r²SCAN predicts that Sr8RhAgAu2 (space group P2/m) has a unit cell volume (12 atoms) of 489.2 Å³ and a volume per atom of 40.77 Å³.